{"formula": "Mo2O4(P2O7)", "sg": "Pnma", "case": "interstitial Li", "xc": "r2SCAN with HSE06 band edges", "remark": "further charges may be stable", "number of unpaired electrons in the +1 charge state": 0.00, "number of unpaired electrons in the 0 charge state": 1}
{"formula": "InAlSb2", "sg": "R3m", "case": "(0001) in-plane biaxial strain of +1%", "xc": "r²SCAN", "remark": "without LO-TO splitting", "top zone-centre optical mode [cm^-1]": 309}
{"formula": "CaFeO(AsO4)", "sg": "P212121", "xc": "r2SCAN+U", "formation energy relative to the convex hull [meV/atom]": 49, "D_calc [g/cm^3]": 4.15}
{"formula": "YAlSe3", "sg": "Cmc21", "xc": "r2SCAN+rVV10", "per-atom electron population of the occupied Y(4d) states": 1.7, "per-atom electron population of the occupied Al(3p) states": 1.6, "per-atom electron population of the occupied Se(4p) states": 4.7, "VBM-referenced center of mass of the occupied Se 4p partial DOS [eV]": -1.81}
{"formula": "K2CaPaSe4", "sg": "P2/m", "xc": "r2SCAN+rVV10", "per-atom electron population of the occupied K(3p) states": 6.0, "VBM-referenced center of mass of the occupied K 3p partial DOS [eV]": -14.48, "per-atom electron population of the occupied Pa(6d) states": 2.4, "per-atom electron population of the occupied Pa(5f) states": 1.8, "VBM-referenced center of mass of the occupied Pa 5f partial DOS [eV]": -0.98, "per-atom electron population of the occupied Se(4p) states": 4.9}
{"formula": "Zr5Co", "sg": "Cm", "xc": "r²SCAN", "Zr 4d partial density of states at the Fermi level per eV per Zr atom": 1.02, "Co 3d partial density of states at the Fermi level per eV per Co atom": 0.61}
{"formula": "Zn8AlGa", "sg": "C2/m", "case": "ε_biax = -1.5% in the (001) plane, all other strains zero", "xc": "GGA-PBEsol", "remark": "doubtful", "E_strained − E_unstrained [meV/atom]": 4.265}
{"formula": "Sc3HfSi8", "sg": "Pmm2", "xc": "r²SCAN", "elastic stiffness C11 [GPa]": 256, "elastic stiffness C12 [GPa]": 78.9, "elastic stiffness C13 [GPa]": 42.6, "elastic stiffness C22 [GPa]": 200, "elastic stiffness C23 [GPa]": 71.3, "elastic stiffness C33 [GPa]": 123}